According to HSE06, Li2TlAlO4 (space group I-42m) has a computed energy band gap of 2.9 eV.
According to r²SCAN+rVV10, La5SeS4 (space group Immm) has a computed energy band gap of 0.0 eV.
According to HSE06, Cm2ReO5 (space group I4/m) has a computed energy band gap of 2.1 eV.
At the optB86b-vdW level, Ni3Cu3Ga2 (space group Pmmm) shows a computed energy band gap of 0.0 eV.
At the HSE06 level, KAl3Si3O10(OH)2 (space group Cc) shows a computed energy band gap of 6.7 eV.
At the HISS+SOC level, a (010)-oriented surface of AgTeI (space group C2/m) (8.4 Å film) (remark: doubtful: a missing or small moment may come from starting with too little spin, or none) shows a computed energy band gap of 0.0 eV.
According to r²SCAN+rVV10, Mo3Sb4AsTe2 (space group I4/mmm) has a computed energy band gap of 0.9 eV.
At the r²SCAN level, AlSiP (space group P3m1) shows a computed energy band gap of 1.3 eV.
According to vdW-DF3-opt2, SrIrGe3 (space group I4mm) has a computed energy band gap of 0.0 eV.
According to HSEsol, Tl2Mg7Hg7Cd16S32 (space group P-42m) has a computed energy band gap of 0.5 eV.
According to HSE06, MnAsTe4 (space group P2/m) has a computed energy band gap of 0.0 eV.
According to HSE06, CsRb2LaCl6 (space group R3) has a computed energy band gap of 6.5 eV.